Calculated properties

We ran r2SCAN on monoclinic CoFe₅MnGe (P2/m, monoclinic) ((100)-plane biaxial strain: +3%) and found that its spin polarization near the Fermi level is -36.12 %, its maximum atom-resolved spin moment is 3.008 μB and its half-trace of the in-plane stress tensor (compression negative) is 9.610 GPa. When trigonal NiCoCl₆ (P3̄1m, trigonal) is calculated with LDA, the spin polarization near the Fermi level is 32.61 % and the maximum atom-resolved spin moment is 0.707 μB. We ran WC on CrC (Fm-3m) (-1% biaxial strain in the (001) plane) (remark: doubtful) and found that its spin polarization near the Fermi level is 33.14 % and its maximum atom-resolved spin moment is 0.554 μB. We ran HSE06+D3(BJ) on a 2D sheet of rhombohedral VTi₃Te₈ (R3̄m, rhombohedral) (thickness 1 layer) (remark: doubtful: the cells may be in different spin or electronic states, so their differences needn't come from the stated change) and found that its spin polarization near the Fermi level is 19.84 % and its maximum atom-resolved spin moment is 1.991 μB.